{"compound": "Mn2NbGa", "space_group": "Fm-3m", "method": "DFT-r2SCAN", "remark": "metallic, and in good metals electrons carry most of the heat", "Pugh's ratio B/G": 2.00, "longitudinal sound velocity [km s⁻¹]": 5.01, "sound velocity vT (shear mode) [km s⁻¹]": 2.74, "mean acoustic wave velocity [km s⁻¹]": 3.06, "θD [K]": 369, "glass limit of κ_lat [W/m-K]": 0.96}
{"compound": "YTe2", "space_group": "C2/m", "method": "DFT-HSE06", "computed Eg^dir [eV]": 1.67}
{"compound": "Bi4Au3Nd3(100) surface", "space_group": "#220", "system": "top layer NdAu, then 2 Bi, from the bulk band edges", "method": "DFT-HSE06", "remark": "4f levels left out", "VBM depth below vacuum [eV]": 4.25}
{"compound": "BiGa", "space_group": "#87", "system": "1 GPa", "method": "DFT-PBEsol", "computed bandgap [eV]": 0.00}